Calculations on Au3AgSn3 (R-3) with r2SCAN+SOC yield a conventional cell volume (hexagonal axes) of 982.5 Å³ and a number of formula units Z of 6.